Computed values

With HSE06 with spin–orbit coupling, we obtain for holes in PdNi3Zr2HfAs4 (space group Pm, No. 6) a Seebeck coefficient (1e+18 cm⁻³ doping, 900 K) of 0 uV/K, a Seebeck coefficient (1e+19 cm⁻³ doping, 900 K) of 0 uV/K, a Seebeck coefficient (1e+20 cm⁻³ doping, 900 K) of 4 uV/K and a Seebeck coefficient (1e+21 cm⁻³ doping, 900 K) of 20 uV/K.

With PBEsol, we obtain for Zr3Nb3Au2 intermetallic (space group R32, No. 155) a formation energy of -0.28 eV per atom.

With r2SCAN, we obtain for Mo3Te4 (molybdenum telluride) (space group R-3, No. 148) a shear modulus G of 15 GPa and an elastic modulus of 39 GPa.

With r2SCAN, we obtain for ZrCoPdAl (space group F-43m) a reflectivity for light of wavelength 450 nm of 44 %, a reflectivity for light of wavelength 550 nm of 50 %, a reflectivity for light of wavelength 633 nm of 46 % and a reflectivity for light of wavelength 650 nm of 45 %.